First-principles data

According to PBEsol, with the gap widened to HSE06's, CuBTe2 (I-42d, no. 122) (carriers: holes) has a high-frequency dielectric constant with the band gap corrected to the HSE06 value of 10.4 and a static dielectric constant with the band gap corrected to the HSE06 value of 10.6.

At the PBEsol, with the gap widened to HSE06's level, SiP (P63/mmc) (carriers: holes) shows a high-frequency dielectric constant with the band gap corrected to the HSE06 value of 8.0 and a static dielectric constant with the band gap corrected to the HSE06 value of 8.5.

At the PBEsol, with the gap widened to HSE06's level, KSbO3 (R-3) shows a high-frequency dielectric constant with the band gap corrected to the HSE06 value of 2.9 and a static dielectric constant with the band gap corrected to the HSE06 value of 7.2.

At the PBEsol, with the gap widened to HSE06's level, AgAl3As2Se2 (P-4m2, no. 115) shows a high-frequency dielectric constant with the band gap corrected to the HSE06 value of 6.9 and a static dielectric constant with the band gap corrected to the HSE06 value of 9.1.